compound; symmetry; theory; remark; result
orthorhombic CdZnSb2; P2_12_12_1, orthorhombic; r²SCAN+rVV10; -; magnetic moment per formula unit 0.00 μB
cubic Zr5Nb3N8; Im-3m, cubic; r²SCAN; -; magnetic moment 0.00 μB/formula unit
orthorhombic Cs2Ba3GeCl4; Immm, orthorhombic; HSEsol; -; magnetic moment per formula unit 0.00 μB
Sc5Ti4N7; C2/m; LDA; -; net moment 0.00 μB/formula unit
Al2GeSe; Pmc21; r²SCAN+rVV10; -; magnetic moment 0.00 μB/formula unit
tetragonal Fe2CoNi2; I4mm, tetragonal; r²SCAN; another spin order may be lower; total spin moment 9.35 μB/formula unit
monoclinic Tl2PbRuF8; P2/m, monoclinic; r²SCAN; -; magnetic moment per formula unit 0.00 μB
monoclinic sodium hexafluoroyttrate; Pc, monoclinic; r²SCAN; -; total magnetic moment 0.00 μB/formula unit